DFT results

With Boltzmann equation in r2SCAN, we obtain for NaSi2N3 (Cmc21, #36) a share of the lattice thermal conductivity that is tunnelling between modes at 300 K by the Boltzmann equation in r2SCAN of 0.99 %, a ratio of the best direction's lattice thermal conductivity to the worst's at 300 K by the Boltzmann equation in r2SCAN of 1.24, a lattice thermal conductivity in its worst direction at 300 K by the Boltzmann equation in r2SCAN of 34.08 W/(m K), a mean width of the phonons, as a share of their frequency, at 300 K by the Boltzmann equation in r2SCAN of 0.60 % and a mean lattice thermal conductivity in r2SCAN at 300 K of 38.74 W/(m K).
With DFT-r2SCAN, we obtain for CrNi6Sn (P4/mmm, #123) a formation energy of -0.04 eV per atom.
Calculations on CsTiO(NO3)3 (P21, #4) with r2SCAN+rVV10 yield a density of 2.83 g/cm³, an energy above competing phases of 9 meV/atom and a cohesive energy of 4.40 eV/atom.
With DFT-r2SCAN, we obtain for ZnGeN2 (zinc germanium nitride) (I-42d, #122) (600 K) a frequency below which heat is carried (50%) of 81 cm-1 and a frequency below which heat is carried (90%) of 185 cm-1.
Calculations on LaCuOTe (P4/nmm) with optB86b-vdW yield a formation energy of -1.97 eV per atom.
Calculations on PtSiSb (P21/c, #14) with DFT-r2SCAN yield an electron density of states mass of 1.3 m_e, an effective density of conduction states at 300 K of 3.5e+19 per cm³, a distance to the next conduction band of 0.00 eV, a hole mass of 0.28 m_e, a hole density of states mass of 0.66 m_e and an effective density of valence states at 300 K of 1.4e+19 per cm³.
With DFT (LDA), we obtain for Ti2MoCu (Fm-3m, #225) a formation energy of -0.14 eV per atom.
With r2SCAN+rVV10, we obtain for AgAu2PS4 (I222) an energy above hull of 40 meV/atom, a cohesive energy of 3.47 eV/atom, a density of 6.40 g/cm³ and a formation energy with spin-orbit coupling of -0.125 eV/atom.
With vdW-DF-C09, we obtain for Zn2Al2N2SO (Pm, #6) a calculated smallest direct gap of 0.920 eV.
With DFT-r2SCAN, we obtain for CaLaPd5As2 (P4/mmm, #123) (remark: metallic, and in good metals electrons carry most of the heat) a bulk over shear modulus of 3.14, a longitudinal sound speed of 4.20 km/s, a transverse sound speed of 1.99 km/s, a mean sound speed of 2.23 km/s, a Debye temperature of 252 K and a minimum lattice thermal conductivity of 0.65 W/(m K).
With DFT-r2SCAN, we obtain for Zr3Au2Zn9 (Immm, #71) an absorption of a small sphere in water (400 to 700 nm) of 18 μm²/μm³ and an absorption of a small sphere in water (700 to 1350 nm) of 5.0 μm²/μm³.
Calculations on positive charge carriers (holes) in zircon-type scandium arsenate with r2SCAN+SOC yield a Seebeck coefficient at 300 K (doping 1e+18 per cm³) of 679 μV/K, a Seebeck coefficient at 300 K (doping 1e+19 per cm³) of 481 μV/K, a Seebeck coefficient at 300 K (doping 1e+20 per cm³) of 289 μV/K and a Seebeck coefficient at 300 K (doping 1e+21 per cm³) of 139 μV/K.
With DFT-PBEsol, we obtain for Mg6La4CdAg (Fmm2, #42) an elastic Debye temperature of 236.9 K.
Calculations on CuSi2P3(13-3) (Cc, #9) with r2SCAN+rVV10 yield a surface energy of 1.13 J/m².
Calculations on CsSbSe2 (P21/c) (on the r2SCAN+rVV10 structure) with r2SCAN+rVV10 with independent particles and HSE06's gap, where absorption reaches 1 per μm (remark: by direct transitions alone, 0.30 eV above the indirect gap) yield a calculated optical gap of 2.23 eV.
With EAM (force field), we obtain for Cu2Au7 (P-31m) an elastic constant C44 of 30.48 GPa, a highest zone-centre vibration of the computed cell of 162.7 cm⁻¹, a Poisson's ratio (Hill average) of 0.402, a longitudinal speed of sound in a polycrystal of 3.450 km/s, a transverse speed of sound in a polycrystal of 1.395 km/s and an elastic Debye temperature of 186.8 K.